First-principles data

Calculations on Li3LuAt6 in C2 with r2SCAN+rVV10 yield a unit cell volume (Z = 2) of 745.2 Å³. Calculations on MgIr<sub>2</sub>P<sub>2</sub> in P3<sub>2</sub>21 with DFT (PBEsol) yield a unit cell volume (15 atoms) of 252.6 Å³. Calculations on Sc<sub>4</sub>OSe<sub>3</sub> in Cmmm with DFT (r2SCAN) yield a volume of the unit cell of 289.4 Å³, a number of atoms in the cell of 16 and a volume per atom of 18.09 Å³. With DFT (r2SCAN), we obtain for Ca<sub>4</sub>Ni<sub>2</sub>CuC<sub>5</sub> in C2/m a cell volume V of 379.0 Å³ and a number of atoms in the cell of 24.